First-principles data

1. Sc₃RhGaAl₂Ge₂ (space group Amm2, No. 38): r2SCAN meta-GGA (remark: metallic, and in good metals electrons carry most of the heat) electronic part of the thermal conductivity at 300 K derived from the electrical resistivity via the W–F law 17 W/m·K, B/G 1.42, longitudinal acoustic velocity 6.35 km s⁻¹, transverse wave speed cT 3.83 km s⁻¹, vm 4.23 km s⁻¹, Debye temperature TD 488 K, minimum phonon thermal conductivity 1.2 W/m·K
2. CrFe₂Pt₉ (space group P4/mmm, No. 123): r2SCAN meta-GGA nearest-neighbour Fe–Pt distance 2.72 Å, closest Pt–Pt contact distance 2.73 Å, nearest-neighbour Cr–Pt distance 2.76 Å
3. ZnRuO4 (space group P2/c), at 300 K: r2SCAN meta-GGA heat-carrier mean free path (median) 18 nm, median group speed of heat-conducting phonon modes 2.9 km s⁻¹, median lifetime of the phonons responsible for heat conduction 5.0 ps
4. Ti₃TaC₄ (space group Cmmm, No. 65): r2SCAN meta-GGA average on-site force constant of Ti 256 N/m, average on-site force constant of Ta 324 N/m, average on-site force constant of C 258 N/m
5. In₃BiTa₄O₁₆ (space group P1, No. 1): r2SCAN meta-GGA ω_max(Γ) of the simulation cell 865.1 cm⁻¹
6. SrAl₂SnO₆ (space group R3, No. 146): HSE06 hybrid DFT computed band-gap energy 4.01 eV
7. La₃RhIn₅ (space group P-62m, No. 189): r2SCAN meta-GGA EFG Vzz (La) -5.82 ×10²¹ V/m², EFG asymmetry parameter η at the La site 0.19, La NQCC (absolute value) 29.0 MHz, highest nuclear quadrupole resonance frequency of lanthanum 6.19 MHz, EFG Vzz (Rh) -1.97 ×10²¹ V/m², EFG asymmetry parameter η at the Rh site 0.00
8. Sc4RhCu2Al (space group R-3m): r2SCAN meta-GGA occupation n_3d per Sc atom 1.9, centroid of the occupied Sc 3d PDOS (EF = 0) -2.04 eV, occupation n_4d per Rh atom 8.4, centroid of the occupied Rh 4d PDOS (EF = 0) -2.89 eV, occupation n_3d per Cu atom 9.7, centroid of the occupied Cu 3d PDOS (EF = 0) -3.30 eV
9. Y₂CrIr₃ (space group R-3m, No. 166): r2SCAN meta-GGA density of states at the Fermi energy 0.63 per eV per atom
10. CdInIO6 (space group P-31c): r2SCAN meta-GGA computed band-gap energy 1.75 eV
11. Cs₃Cr₂SnCl₉ (space group C2, No. 5): r²SCAN+U+rVV10 size of the spin moment per chromium atom with spin-orbit interaction included 3.45 μB, net spin moment μS from a spin-orbit calculation 8.00 μB per formula unit
12. Mg₃Pd₄Pt₃P₂ (space group Cmmm, No. 65): r2SCAN meta-GGA density of states at the Fermi energy 0.29 per eV per atom